Task: estimate the r²SCAN result for YWN2 (Pnma).
Answer: conventional cell volume 191.4 Å³, number of formula units Z 4 and volume per atom 11.96 Å³

Task: estimate the PET-OMat-S+D3(BJ) (machine-learned potential) result for C4H10S (P1) (remark: doubtful: it relaxed to a cell whose proportions differ from the given one's by over 8%).
Answer: cell volume 274.8 Å³ and number of formula units Z 2

Task: estimate the MACE-MPA-0 (machine-learned potential) result for Pt2GaS3 (Cm).
Answer: volume of the unit cell 454.2 Å³ and number of formula units Z 4

Task: estimate the PBEsol result for BaMgLaTaO6 (F-43m).
Answer: cell volume (40 atoms) 513.2 Å³ and volume per atom 12.83 Å³

Task: estimate the r²SCAN result for CaIr2GaSi (P4/nmm).
Answer: unit cell volume 172.3 Å³ and number of formula units Z 2

Q: What does r2SCAN+D3 give for MgAgAs-type ErPdSb?
A: The unit-cell volume is 272.4 Å³ and the number of atoms in the cell is 12.

Q: What does r²SCAN give for TlBaVO4 (Pnma)?
A: The volume of the conventional unit cell (Z = 4) is 488.6 Å³.

Task: estimate the r2SCAN+D3(BJ)-ATM result for BaIr2Sn2 (P4/nmm).
Answer: unit-cell volume 230.3 Å³ and number of atoms in the cell 10